DFT results

* orthorhombic IrTa2Ti (No. 40): r²SCAN C44 148 GPa, C55 86.5 GPa, C66 87.2 GPa
* tetragonal CaIn2Sc (No. 123): r²SCAN C11 96.5 GPa, C12 15.8 GPa, C13 42.0 GPa, C33 92.5 GPa, C44 45.4 GPa, C66 41.2 GPa
* W3MoTe4Se4 (P-6m2): r2SCAN+rVV10 C11 168 GPa, C12 33.3 GPa, C13 11.4 GPa, C33 47.3 GPa, C44 17.4 GPa
* orthorhombic AgRhZn6 (No. 25): r²SCAN C11 220 GPa, C12 83.7 GPa, C13 86.8 GPa, C22 206 GPa, C23 77.4 GPa, C33 188 GPa
* Pd2InSi (Pmmn): r²SCAN C44 60.4 GPa, C55 39.8 GPa, C66 74.6 GPa
* orthorhombic B4Ca2Co5 (No. 69): r²SCAN C44 106 GPa, C55 117 GPa, C66 90.6 GPa
* monoclinic ordered In0.25Al0.75N (No. 8): r²SCAN C44 98.4 GPa, C55 108 GPa, C66 95.9 GPa, C15 20.3 GPa, C25 -9.5 GPa, C35 -6.8 GPa
* orthorhombic Ca5Zn6 (No. 65): r²SCAN C11 58.4 GPa, C12 35.8 GPa, C13 32.1 GPa, C22 49.8 GPa, C23 26.7 GPa, C33 40.4 GPa
* La2PdZn (P21/m): r²SCAN C11 60.5 GPa, C12 45.2 GPa, C13 49.7 GPa, C22 73.3 GPa, C23 39.6 GPa, C33 54.2 GPa
* HfZrSe4 (C2/m): r2SCAN+rVV10 C11 32.5 GPa, C12 9.1 GPa, C13 12.5 GPa, C22 119 GPa, C23 24.6 GPa, C33 112 GPa
* orthorhombic AuBaTe3Y (No. 63): r2SCAN+rVV10 C44 8.5 GPa, C55 21.3 GPa, C66 25.6 GPa
* Mo6AlGe (Pm-3): r²SCAN C11 466 GPa, C12 133 GPa, C44 114 GPa